At the r2SCAN level, Mg2Cu2Ga (Immm, orthorhombic) shows an E_f of -0.18 eV atom⁻¹.

According to LDA, CaF2-type PtAl2 (under uniaxial strain of -2.4% in the [001] direction) has a min. optical phonon freq. at Γ (imag. as negative) of 244.3 cm^-1.

At the r2SCAN level, Ba3Al4O9 (P-1) shows a CBM effective mass of 0.47 m0.

According to PBEsol, Fr2CuAgTiS4 (C222, orthorhombic) (under uniaxial strain of +2% in the [010] direction) has a min. optical phonon freq. at Γ (imag. as negative) of 20.27 cm^-1, an average high-frequency dielectric constant of 5.568 and a n∞ (orientational average) of 2.360.

At the r2SCAN level, RhP2 (Pnnm, orthorhombic) shows an imaginary dielectric function ε2 (interband only) at 3 eV of 15 and an imaginary dielectric function ε2 (interband only) at 5 eV of 12.

At the r2SCAN+rVV10 level, Fr2CdTe2 (Ibam, orthorhombic) shows an average Bader volume of Fr of 47.8 Å³, an average Bader volume of Cd of 22.1 Å³ and an average Bader volume of Te of 55.1 Å³.

At the r2SCAN level, LuPtF7 (P21/c) shows a phononic thermal conductivity κph parallel to the crystallographic a axis at 300 K from the BTE at the r2SCAN level of 2.33 W/m-K, a component of the lattice thermal conductivity tensor along b at 300 K (DFT-r2SCAN, BTE) of 2.34 W/m-K, a lattice thermal conductivity κL in the c direction at 300 K from the phonon BTE with the r2SCAN functional of 2.47 W/m-K, a κ-weighted median phonon MFP (r2SCAN, BTE, 300 K) of 21.5 nm, an isotopically pure average lattice thermal conductivity at 300 K (r2SCAN, BTE) of 2.34 W/m-K and a four-phonon contribution to the total scattering rate of heat-carrying phonons at 300 K (BTE, r2SCAN) of 11.0 %.

At the r2SCAN level, PtAuZn2 (Cmmm, orthorhombic) shows an imaginary dielectric function ε2 (interband only) at 3 eV of 11 and an imaginary dielectric function ε2 (interband only) at 5 eV of 7.0.

At the r2SCAN level, CrFeNi8 (P4/m, tetragonal) (periodic 1/1 multilayer) shows an electronic DOS in a window of about ±0.4 eV centered on the Fermi energy of 1.100 states/eV per atom, a spin polarisation near the Fermi level of -36.32 % and a maximum site-projected spin moment of 3.111 μB.

At the r2SCAN level, KTlHgF6 (P312) shows an E_f of -2.09 eV atom⁻¹.

At the rVV10 level, a 2D slab of ZrReSe4 (C2/m, monoclinic) (layer count 1) (remark: doubtful: the cells may differ in a second way, such as a distortion that only some of them made, so their differences needn't come from the stated change) shows a cleavage energy Ecl of 0.46 J m⁻².

At the r2SCAN-L level, YTiN2 (R-3m, rhombohedral) shows a calculated bandgap of 0.00 eV.

At the r2SCAN+U level, Bi2NiPtO6 (R3) shows an electron effective mass mn* (density of states) of 1.4 m0, an effective conduction band density of states (300 K) of 4.3e+19 cm^-3, an energy separation to the next conduction band of the same spin of 0.57 eV, a hole effective mass of 2.6 m0, a hole DOS mass mdh of 5.5 m0 and an effective density of states in the valence band at 300 K of 3.2e+20 cm^-3.

At the r2SCAN level, LaZrZn2 (P4/mmm) shows a principal EFG component Vzz at the La site of -14.5 ×10²¹ V/m², an electric field gradient asymmetry η at the lanthanum nucleus of 0.00, a magnitude of e²qQ/h at the La site of 72.2 MHz, a highest ν_NQR(La) of 15.5 MHz, a principal EFG component Vzz at the Zr site of 8.93 ×10²¹ V/m² and an electric field gradient asymmetry η at the zirconium nucleus of 0.00.

According to r2SCAN shifted to the HSE06 gap, KCr5Se8 (C2/m, monoclinic) has a calculated absorption onset relative to the band gap of 0.30 eV, a direct absorption edge (α = 10 μm⁻¹) of 1.40 eV, an α_direct at λ = 589 nm of 29 per μm and an ideal solar cell efficiency η (thickness L = 0.5 μm, direct absorption) of 22.3 %.

At the r2SCAN level, pseudobrookite MgTi2O5 ((010)-plane biaxial strain: +0.8%) (remark: doubtful) shows a direction-averaged hole mass mh (harmonic mean) of 1.113 m0.